r2SCAN run on Ca2Pd3Ga4Si (P-4m2) finished: interband ε2 (0.5 eV) = 71, interband ε2 (0.75 eV) = 57, interband ε2 (1 eV) = 52, interband ε2 (1.25 eV) = 22, interband ε2 (1.5 eV) = 15, interband ε2 (2 eV) = 12
r2SCAN run on CaLa₆In₅ (Immm) finished: interband ε2 (0.5 eV) = 53, interband ε2 (0.75 eV) = 45, interband ε2 (1 eV) = 39, interband ε2 (1.25 eV) = 33, interband ε2 (1.5 eV) = 29, interband ε2 (2 eV) = 21
r2SCAN run on Y3ZnN (Pnma) finished: interband ε2 (0.5 eV) = 21, interband ε2 (0.75 eV) = 23, interband ε2 (1 eV) = 22, interband ε2 (1.25 eV) = 22, interband ε2 (1.5 eV) = 20, interband ε2 (2 eV) = 14
r2SCAN run on CaMg₄Ag (Pmma) finished: interband ε2 (3 eV) = 3.9, interband ε2 (5 eV) = 1.8
r2SCAN run on FeNi₃ (R-3m) finished: interband ε2 (3 eV) = 13, interband ε2 (5 eV) = 5.1
r2SCAN run on Sc₂Co₃Al₉ (Cmcm) finished: interband ε2 (3 eV) = 20, interband ε2 (5 eV) = 11
r2SCAN run on SrPdSn (P2₁/c) finished: interband ε2 (3 eV) = 8.4, interband ε2 (5 eV) = 5.4
r2SCAN run on Nb₁₂PtGa₃ (Pmmm) finished: interband ε2 (3 eV) = 20, interband ε2 (5 eV) = 11
r2SCAN+rVV10 run on KCuScSe₃ (P2₁/m) finished: interband ε2 (0.5 eV) = 16, interband ε2 (0.75 eV) = 6.5, interband ε2 (1 eV) = 3.3, interband ε2 (1.25 eV) = 2.4, interband ε2 (1.5 eV) = 2.7, interband ε2 (2 eV) = 1.9
r2SCAN run on Ca₈AgSn₂ (C2/m) finished: interband ε2 (3 eV) = 7.3, interband ε2 (5 eV) = 3.8
r2SCAN run on Pd₈Al₂Ge (C2/m) finished: interband ε2 (0.5 eV) = 82, interband ε2 (0.75 eV) = 49, interband ε2 (1 eV) = 29, interband ε2 (1.25 eV) = 23, interband ε2 (1.5 eV) = 19, interband ε2 (2 eV) = 16
r2SCAN run on Ti4CuZn (P4/mmm) finished: interband ε2 (0.5 eV) = 42, interband ε2 (0.75 eV) = 30, interband ε2 (1 eV) = 39, interband ε2 (1.25 eV) = 36, interband ε2 (1.5 eV) = 28, interband ε2 (2 eV) = 29